Computed values

## HfNb3S8 (Cmmm)
MACE-MPA-0 (machine-learned potential) results
unit cell volume: 504.4 Å³
number of atoms in the cell: 24